First-principles data

HSE06 hybrid DFT gives I3Cl [No. 36] a computed Eg^dir of 2.01 eV, a computed band-gap energy (incl. SOC) of 1.94 eV and a computed minimum direct band gap with spin-orbit coupling of 1.94 eV. Experimentally, PtSb2 (Pa-3) has a smallest direct gap of 0.4 eV. HISS predicts that pyrite-type PtSb2 [No. 205] (at the r2SCAN geometry) has a computed Eg^dir of 0.43 eV. HSE06 hybrid DFT gives Cl [No. 64] a computed Eg^dir of 3.69 eV. HSE06 hybrid DFT gives CdSn2O2IBr [No. 8] a computed Eg^dir of 2.56 eV, a computed band-gap energy (incl. SOC) of 2.26 eV and a computed minimum direct band gap with spin-orbit coupling of 2.44 eV. Experimentally, CaCl2 (Pnnm) has a band gap of 10.5 eV (single crystal, XPS and quantum yield). PBE0 predicts that orthorhombic CaCl2 [No. 58] has a computed Eg^dir of 7.62 eV. HSE06 hybrid DFT predicts that Zn2PdO4 [No. 74] has a computed Eg^dir of 1.97 eV and a computed band-gap energy (incl. SOC) of 1.53 eV. r2SCAN+rVV10 predicts that KLi2NpI6 [No. 146] has a computed Eg^dir of 1.90 eV and a computed band-gap energy (incl. SOC) of 1.83 eV. r2SCAN+rVV10 gives C4H10Cl2GaN [No. 14] a computed Eg^dir of 5.18 eV.